Simulation summary

LaYPdZn (F-43m) by PET-MAD-S 1.6 (machine-learned potential) -> bulk modulus B 63 GPa